Computed values

formula	method	result
Pa-3 FeS2(100) on P-4m2 InGaP2(001) [zincblende (100)]	r2SCAN+rVV10	shortest interatomic distance across the interface 2.37 Å
trigonal Ti2O(0001)/rhombohedral RbPrSe2(0001)	r2SCAN+rVV10	shortest interatomic distance across the interface 2.87 Å; interfacial dipole 3.20 eV
orthorhombic perovskite YScO3(110)/trigonal GeO2(10-10)	r2SCAN+rVV10	shortest interatomic distance across the interface 1.73 Å
cubic LaCd(100)/monoclinic HfO2(10-1)	r2SCAN+rVV10	shortest interatomic distance across the interface 2.39 Å; interfacial dipole -0.0242 eV
face-centered cubic Au(111)/monoclinic ScNbO4(010)	r2SCAN+rVV10	shortest interatomic distance across the interface 2.51 Å; interfacial dipole 0.571 eV
cubic LaSe(100)/cubic PbSe(100)	r2SCAN+rVV10	shortest interatomic distance across the interface 3.08 Å
Fm-3m Rh(110) on F-43m ZnS(110)	r2SCAN+rVV10	shortest interatomic distance across the interface 2.21 Å; interfacial dipole -0.380 eV
tetragonal PdHg(101)/orthorhombic Ag2SO4(001)	r2SCAN+rVV10	shortest interatomic distance across the interface 2.32 Å; interfacial dipole -0.74 eV
Pm-3m ZrRh3(100) on Pnma Sb2Se3(100)	r2SCAN+rVV10	shortest interatomic distance across the interface 2.37 Å; interfacial dipole -0.46 eV
Pnma Ni2Si(001) on Cmcm Ta3N5(001)	r2SCAN+rVV10	shortest interatomic distance across the interface 1.90 Å; interfacial dipole 1.12 eV
trigonal Ni2In3(0001)/monoclinic As2Te3(001)	r2SCAN+rVV10	shortest interatomic distance across the interface 2.30 Å; interfacial dipole -0.09 eV
cubic PdCu3(110)/orthorhombic RbO(011)	r2SCAN+rVV10	shortest interatomic distance across the interface 2.07 Å; interfacial dipole 3.31 eV
α-Ti3AlC2(0001)/high-temperature hexagonal BaAl2O4(0001)	r2SCAN+rVV10	shortest interatomic distance across the interface 2.30 Å; interfacial dipole 2.50 eV
B1 NdSb(100)/hexagonal InGaO3(10-12)	r2SCAN+rVV10	shortest interatomic distance across the interface 2.22 Å; interfacial dipole -1.55 eV
MgCu2-type YPt2(100)/olivine-type BeAl2O4(101)	r2SCAN+rVV10	shortest interatomic distance across the interface 2.18 Å; interfacial dipole 0.06 eV
skutterudite CoSb3(110)/tetragonal ZnF2(100)	r2SCAN+rVV10	shortest interatomic distance across the interface 1.93 Å
MAX-phase Zr2InN(0001)/cubic Cu3TaSe4(110)	r2SCAN+rVV10	shortest interatomic distance across the interface 2.56 Å; interfacial dipole -0.58 eV
cubic CoSi(100)/cubic PbSe(100)	r2SCAN+rVV10	shortest interatomic distance across the interface 2.43 Å
C49 ZrSi2(010)/cubic La2Hf2O7(110)	r2SCAN+rVV10	shortest interatomic distance across the interface 2.02 Å; interfacial dipole 0.60 eV
cubic ThN(111)/hexagonal GaN(0001)A	r2SCAN+rVV10	shortest interatomic distance across the interface 2.28 Å; interfacial dipole -2.31 eV
tetragonal BaTiO3(210)/cubic Mg2Si(111)	r2SCAN+rVV10	shortest interatomic distance across the interface 1.89 Å
F-43m GaAs(100) on I-4 ZnGa2Se4(100)	r2SCAN+rVV10	shortest interatomic distance across the interface 2.38 Å
fluorite-type PtIn2(111)/InSe(0001) [P-6m2]	r2SCAN+rVV10	shortest interatomic distance across the interface 3.03 Å; interfacial dipole -0.15 eV
I4/mmm TiAl3(101) on P63/mmc MnTe(0001)	r2SCAN+rVV10	shortest interatomic distance across the interface 2.60 Å; interfacial dipole -0.81 eV